| Crystal | Symmetry | System | Method | Result |
|---|---|---|---|---|
| Na₂Ti₃Cl₈ | No. 12 | - | r2SCAN+U | electron DOS effective mass 2.6 m0; conduction band effective density of states Nc at room temperature 1e+20 cm⁻³; energy offset of the next same-spin conduction band 0.07 eV; absolute energy difference between the majority- and minority-spin conduction band edges 0.07 eV; mh* 13 m0; hole DOS effective mass 7.7 m0 |
| Pb2FePuO8 | Cmmm | - | DFT-r2SCAN | energy above hull (E_hull) 101 meV/atom; E_coh 4.66 eV per atom; crystal density 8.73 g/cm3; ΔEf with SOC -1.640 eV per atom |
| Ca₃Ga₂Si₃O₁₂ | No. 230 | - | r2SCAN+rVV10 | incompressibility 168 GPa |
| fct iron platinum | - | double counting: fixed, kelvin: 600 | r2SCAN+DMFT at 600 K with a fixed double counting, paramagnetic | energy gap from paramagnetic DMFT 0.0 eV |
| La₃Cu₂Au₄ | No. 12 | - | DFT-r2SCAN | interband part of Im ε(ω) at a photon energy of 0.5 eV 60; interband part of Im ε(ω) at a photon energy of 0.75 eV 48; interband part of Im ε(ω) at a photon energy of 1 eV 39; interband part of Im ε(ω) at a photon energy of 1.25 eV 34; interband part of Im ε(ω) at a photon energy of 1.5 eV 20; interband part of Im ε(ω) at a photon energy of 2 eV 6.2 |
| LiPr₂Se₃H | No. 71 | - | MACE-MPA-0 (machine-learned potential) | min. optical phonon freq. at Γ (imag. as negative) -335.7 cm^-1 |
| ScIr₂Al | No. 225 | - | DFT-r2SCAN | electronic DOS at the Fermi energy 0.055 per eV per atom |
| SrNiAuSn2 | P4/nmm | - | DFT-r2SCAN | CIELAB lightness 81; redness (a*) 0.00; CIELAB b* 14; chroma (C*ab) 14 |
| Ba4AsCl5 | Immm | - | DFT-PBEsol | ΔHf -2.26 eV per atom |
| LaAl | No. 63 | - | DFT-r2SCAN | elastic tensor component C11 119 GPa; elastic tensor component C12 35.1 GPa; elastic tensor component C13 28.5 GPa; elastic tensor component C22 117 GPa; elastic tensor component C23 21.9 GPa; elastic tensor component C33 92.9 GPa |
| AgZn2MnS4 | I-42m | - | DFT-r2SCAN | (ρλ)_max (worst transport axis) 59.9 ×10⁻¹⁶ Ω m²; transport spin polarization Pt 100 % |
| Zr₂TiPd | No. 123 | - | DFT-r2SCAN | Zr-4d N(EF) per eV per Zr atom 0.94; Ti-3d N(EF) per eV per Ti atom 0.72; Pd-4d N(EF) per eV per Pd atom 0.25 |